Computed values

compound & space group & case & functional & remark & result \\
\hline
Pb2FeTaO6 & P4/mmm & -3.6% biaxial strain in the (110) plane, other dimensions held & PBEsol+DMFT & not the ground state & maximum long-time d-shell magnetic moment in the paramagnetic phase 4.593 μB; largest instantaneous d-electron local moment 4.631 μB \\
monoclinic Al₃V₂ & C2/m & - & PBEsol+DMFT & - & maximum long-time d-shell magnetic moment in the paramagnetic phase 0.188 μB; largest instantaneous d-electron local moment 1.897 μB; quasiparticle mass enhancement 1.267 \\
LiFeF4 & Cmmm & +1.6% uniaxial strain along [100] & PBEsol+DMFT & - & maximum long-time d-shell magnetic moment in the paramagnetic phase 4.809 μB; largest instantaneous d-electron local moment 4.827 μB \\
W3Fe5 & P4/mmm & at 1.5 GPa & PBEsol+DMFT & - & maximum long-time d-shell magnetic moment in the paramagnetic phase 1.496 μB; largest instantaneous d-electron local moment 2.159 μB \\
monoclinic Ta₂MoHfO₈ & P2/m & 2 + 2 superlattice & PBEsol+DMFT & - & maximum long-time d-shell magnetic moment in the paramagnetic phase 0.306 μB; largest instantaneous d-electron local moment 1.642 μB; quasiparticle mass enhancement 1.191 \\
rhombohedral TiFe & R3̄m & - & PBEsol+DMFT & - & maximum long-time d-shell magnetic moment in the paramagnetic phase 0.110 μB; largest instantaneous d-electron local moment 1.658 μB; quasiparticle mass enhancement 1.268 \\
tetragonal NiPd₂V & P4/mmm & - & PBEsol+DMFT & - & maximum long-time d-shell magnetic moment in the paramagnetic phase 0.643 μB; largest instantaneous d-electron local moment 2.067 μB; quasiparticle mass enhancement 1.933 \\
cubic Ru₃W & Pm3̄m & - & PBEsol+DMFT & - & maximum long-time d-shell magnetic moment in the paramagnetic phase 0.115 μB; largest instantaneous d-electron local moment 1.556 μB; quasiparticle mass enhancement 1.178 \\